Simulation summary

According to HSE06, BeB12C2 (10-14) in R-3m (outermost layer Be, subsurface 3 B, from the bulk band edges) has a surface ionization energy of 5.7 eV.
At the r2SCAN+rVV10 with HSE06 band edges level, Co on Sm's site in CsSmSiS4 in P212121 shows a zero-phonon line energy E_ZPL for capture of an electron by the defect with charge 0 of 2.25 eV, a relaxation energy for electron capture in charge state 0 of 0.68 eV, an average phonon energy for electron capture in charge state 0 of 36 meV, a lower limit on the Huang–Rhys factor for electron capture by a center of charge 0 of 18.8, a classical barrier for nonradiative electron capture in the 0 charge state of 0.91 eV and a luminescence band maximum for radiative capture of an electron by the defect with charge 0 of 1.57 eV.
At the r²SCAN level, Pd2RhSc4 in Cmmm shows an average volume per atom of 19 Å3/atom.
According to r²SCAN, MoMnSr2N4 in Pmmn has a magnetic moment per atom of 0.0 Bohr magnetons per atom.
At the r²SCAN level, Na5AlO4 in Pmmn shows a computed bandgap of 3.1 eV.
According to r²SCAN, GeNb3S6 in P6_3/mcm has an E_form of -1.1 eV atom⁻¹.
According to r²SCAN, RuLaCa2O6 in Pc (at 600 K) has a lattice thermal conductivity (κl) along [100] of 1.4 W/(m·K), a κph ∥ b of 1.4 W/(m·K) and a lattice thermal conductivity along the c axis of 1.4 W/(m·K).
According to r²SCAN, Ga27As26N (10-1) in P1 (outermost layer Ga, subsurface Ga8As9, from the bulk band edges) has a surface ionization energy of 5.1 eV.
According to r2SCAN+rVV10, Fm-3m LaS(100) on Pm-3m PaIr3(100) has a work of separation of 3.29 J m-2, a d_min (film–substrate) of 3.03 Å and a contact potential across the interface of -3.06 eV.
According to r2SCAN with spin-orbit coupling, AgLiSe in R-3m has an E_inv (r2SCAN, negative for inverted bands) of -0.07 eV.
According to r2SCAN+U, NiSrO3 in P6_3mc has an average volume per atom of 12 Å3/atom.
At the MS-B86bl level, eta-InCu2 shows a density of states N(E) averaged over approximately EF ± 0.2 eV of 0.169 states/eV per atom.